KScO$_2$ (space group R$\bar{3}$m, rhombohedral), at 600 K; r²SCAN; median phonon mean free path for heat conduction: 6.4 nm; median v$_g$ (heat carriers): 4.0 km s⁻¹; median phonon lifetime (heat-carrying modes): 1.8 ps
AlPSe$_4$ (space group I222, orthorhombic), at 600 K; r²SCAN+rVV10; median phonon mean free path for heat conduction: 7.9 nm; median v$_g$ (heat carriers): 3.2 km s⁻¹; median phonon lifetime (heat-carrying modes): 2.3 ps